formula & symmetry & functional & maximum absolute local magnetic moment on Fe (atomic-sphere integration) [μ_B] \\
\hline
sodium iron carbonophosphate & P2$_{1}$/m, No. 11 & DFT-HSE06 & 3.47 \\